Calculated properties

Rb<sub>3</sub>OI (Pm-3m) was studied in LDA, where its frequency of the lowest Γ-point optical mode (negative values denote imaginary frequencies) equals 39.65 cm⁻¹.
P2Te (P21/m) was studied in BEEF-vdW, where its formation energy equals 0.13 eV/atom.
the LaScO<sub>3</sub>/Pb<sub>0.5</sub>Ca<sub>0.5</sub>TiO<sub>3</sub> heterojunction, pseudomorphic on SrSn<sub>0.25</sub>Ti<sub>0.75</sub>O<sub>3</sub>(001) was studied in a dielectric-dependent hybrid+SOC (remark: this method failed a lab check: barrier for electrons), where its CBM of the second layer relative to the first layer equals -2.570 eV.
GeSi<sub>2</sub> (P3m1) was studied in GFN1-xTB (tight binding), where its frequency of the lowest Γ-point optical mode (negative values denote imaginary frequencies) equals 44.53 cm⁻¹.
Within HSE06, a Ti dopant on a Mg site in a-O-Al-Mg (28.6 at.% Al and 14.3 at.% Mg, balance O) (remark: this method missed its lab check; a learned potential made the glass; only 2 of 6 sites gave a value) is found to have a standard deviation over sites of the vertical charge transition level above the VBM, charge +1 to 0 of 0.04 eV.
Interstitial O in Al4B6O15 (R3) was studied in r2SCAN with HSE06 band edges, where its unpaired electron number in the q = +1 state equals 1, its unpaired electron number in the q = 0 state equals 0.00, its unpaired electron number in the q = -1 state equals 1 and its unpaired electron number in the q = -2 state equals 0.00.
Within HSE06, ReAg<sub>3</sub>I<sub>2</sub>Cl<sub>6</sub> (C2/m) is found to have a calculated band gap in one spin channel of 2.04 eV.
Cr2VO5 (I41/amd) (at 300 K) was studied in r2SCAN+U, where its single-grain lattice thermal conductivity κ<sub>l</sub> (a axis, 100 nm grain) equals 13 W/m·K, its single-grain lattice thermal conductivity κ<sub>l</sub> (b axis, 100 nm grain) equals 13 W/m·K and its κ<sub>L</sub> along c in a single 100 nm grain equals 4.3 W/m·K.
Al<sub>2</sub>SrP<sub>2</sub> (P6<sub>3</sub>/mmc) was studied in GW (G0W0 from r2SCAN), where its calculated lowest direct bandgap equals 2.269 eV.
TaTi<sub>4</sub>N<sub>4</sub> (I4/m) was studied in r²SCAN, where its rigidity modulus equals 160 GPa and its elastic modulus (E) equals 401 GPa.
Within r2SCAN+U, CoLaBaO<sub>4</sub> (Cm) is found to have a formation energy of -2.64 eV/atom.
Within r²SCAN, a Ba dopant on a Zr site in monoclinic ZrO<sub>2</sub> (P2<sub>1</sub>/c) (remark: the host may rearrange around Ba_Zr(0)) is found to have a transition level (0/2−) above E<sub>v</sub> of 0.83 eV.